Computed values

Crystal  Symmetry  Method  Result
Cr2Mn5N2  C2/m  r²SCAN  states at the Fermi level per eV per atom of its element (Cr 3d) 0.53; states at the Fermi level per eV per atom of its element (Mn 3d) 0.51; states at the Fermi level per eV per atom of its element (N 2p) 0.13
Cu8Zr3  Pnma  r²SCAN  states at the Fermi level per eV per atom of its element (Zr 4d) 1.29; states at the Fermi level per eV per atom of its element (Cu 3d) 0.12
Y2CTe  R3m  r²SCAN  states at the Fermi level per eV per atom of its element (Y 4d) 0.047; states at the Fermi level per eV per atom of its element (C 2p) 0.010; states at the Fermi level per eV per atom of its element (Te 5s) 0.00; states at the Fermi level per eV per atom of its element (Te 5p) 0.046
Au3La2PtZn4  P-4m2  r²SCAN  states at the Fermi level per eV per atom of its element (La 5d) 1.21; states at the Fermi level per eV per atom of its element (La 4f) 0.12; states at the Fermi level per eV per atom of its element (Pt 5d) 0.22; states at the Fermi level per eV per atom of its element (Au 5d) 0.062; states at the Fermi level per eV per atom of its element (Zn 3d) 0.008
CaK8Po6  I-42m  r2SCAN+rVV10  states at the Fermi level per eV per atom of its element (Ca 3d) 0.10; states at the Fermi level per eV per atom of its element (Po 6p) 0.83
Fe4TiW  F-43m  r²SCAN  states at the Fermi level per eV per atom of its element (Ti 3d) 1.35; states at the Fermi level per eV per atom of its element (W 5d) 2.13; states at the Fermi level per eV per atom of its element (Fe 3d) 0.66
Po4UYb  Imm2  r2SCAN+rVV10  states at the Fermi level per eV per atom of its element (Yb 5d) 0.11; states at the Fermi level per eV per atom of its element (Yb 4f) 3.67; states at the Fermi level per eV per atom of its element (U 6d) 0.077; states at the Fermi level per eV per atom of its element (U 5f) 0.48; states at the Fermi level per eV per atom of its element (Po 6p) 0.27
Ca2Ir3V  P6_3/mmc  r²SCAN  states at the Fermi level per eV per atom of its element (Ca 3d) 0.19; states at the Fermi level per eV per atom of its element (V 3d) 1.31; states at the Fermi level per eV per atom of its element (Ir 5d) 0.46
As2Se3Sn6Te  C2/m  r2SCAN+rVV10  states at the Fermi level per eV per atom of its element (Sn 5s) 0.19; states at the Fermi level per eV per atom of its element (Sn 5p) 0.19; states at the Fermi level per eV per atom of its element (As 4s) 0.022; states at the Fermi level per eV per atom of its element (As 4p) 0.44; states at the Fermi level per eV per atom of its element (Te 5s) 0.018; states at the Fermi level per eV per atom of its element (Te 5p) 0.30
S6U2V  P2_1/c  r²SCAN  states at the Fermi level per eV per atom of its element (U 6d) 0.051; states at the Fermi level per eV per atom of its element (U 5f) 1.25; states at the Fermi level per eV per atom of its element (V 3d) 0.96; states at the Fermi level per eV per atom of its element (S 3p) 0.11
B2GaIr5Mn2  P4/mbm  r²SCAN  states at the Fermi level per eV per atom of its element (Mn 3d) 0.16; states at the Fermi level per eV per atom of its element (Ir 5d) 0.27; states at the Fermi level per eV per atom of its element (Ga 4s) 0.011; states at the Fermi level per eV per atom of its element (Ga 4p) 0.11; states at the Fermi level per eV per atom of its element (B 2p) 0.12
La5SSn3  P6_3/mcm  r²SCAN  states at the Fermi level per eV per atom of its element (La 5d) 0.73; states at the Fermi level per eV per atom of its element (La 4f) 0.051; states at the Fermi level per eV per atom of its element (Sn 5s) 0.007; states at the Fermi level per eV per atom of its element (Sn 5p) 0.092; states at the Fermi level per eV per atom of its element (S 3p) 0.029
Ag4Ca3Sn4  Immm  r²SCAN  states at the Fermi level per eV per atom of its element (Ca 3d) 0.23; states at the Fermi level per eV per atom of its element (Ag 4d) 0.044; states at the Fermi level per eV per atom of its element (Sn 5s) 0.025; states at the Fermi level per eV per atom of its element (Sn 5p) 0.36
CoFe2Pd3  Cmmm  r²SCAN  states at the Fermi level per eV per atom of its element (Fe 3d) 0.82; states at the Fermi level per eV per atom of its element (Co 3d) 0.70; states at the Fermi level per eV per atom of its element (Pd 4d) 0.23
Sc5TiIr6  Immm  r²SCAN  states at the Fermi level per eV per atom of its element (Sc 3d) 0.24; states at the Fermi level per eV per atom of its element (Ti 3d) 0.81; states at the Fermi level per eV per atom of its element (Ir 5d) 0.67
Mn2SiB2  Cmmm  r²SCAN  states at the Fermi level per eV per atom of its element (Mn 3d) 0.32; states at the Fermi level per eV per atom of its element (Si 3p) 0.066; states at the Fermi level per eV per atom of its element (B 2p) 0.045
Sr2Mg12In7  P-3  r²SCAN  states at the Fermi level per eV per atom of its element (Sr 4d) 0.50; states at the Fermi level per eV per atom of its element (In 5s) 0.043; states at the Fermi level per eV per atom of its element (In 5p) 1.00
Al2MnY  Cmcm  r²SCAN  states at the Fermi level per eV per atom of its element (Y 4d) 0.66; states at the Fermi level per eV per atom of its element (Mn 3d) 0.67; states at the Fermi level per eV per atom of its element (Al 3p) 0.27
HfSe4Ti2  C2/m  r²SCAN  states at the Fermi level per eV per atom of its element (Hf 5d) 0.57; states at the Fermi level per eV per atom of its element (Ti 3d) 0.77; states at the Fermi level per eV per atom of its element (Se 4p) 0.061
Mg2Ag3Sn2  Immm  r²SCAN  states at the Fermi level per eV per atom of its element (Ag 4d) 0.049; states at the Fermi level per eV per atom of its element (Sn 5s) 0.060; states at the Fermi level per eV per atom of its element (Sn 5p) 0.56
Co2NiIrAl4  R-3m  r²SCAN  states at the Fermi level per eV per atom of its element (Co 3d) 0.25; states at the Fermi level per eV per atom of its element (Ni 3d) 0.21; states at the Fermi level per eV per atom of its element (Ir 5d) 0.18; states at the Fermi level per eV per atom of its element (Al 3p) 0.12
Ag3CaIn2  Cmcm  r²SCAN  states at the Fermi level per eV per atom of its element (Ca 3d) 0.55; states at the Fermi level per eV per atom of its element (Ag 4d) 0.060; states at the Fermi level per eV per atom of its element (In 5s) 0.075; states at the Fermi level per eV per atom of its element (In 5p) 0.66
Pt14CuGe  Cmmm  r²SCAN  states at the Fermi level per eV per atom of its element (Pt 5d) 0.86; states at the Fermi level per eV per atom of its element (Cu 3d) 0.35; states at the Fermi level per eV per atom of its element (Ge 4s) 0.093; states at the Fermi level per eV per atom of its element (Ge 4p) 0.17
IrSc6Zn5  Cmmm  r²SCAN  states at the Fermi level per eV per atom of its element (Sc 3d) 0.79; states at the Fermi level per eV per atom of its element (Ir 5d) 0.12; states at the Fermi level per eV per atom of its element (Zn 3d) 0.015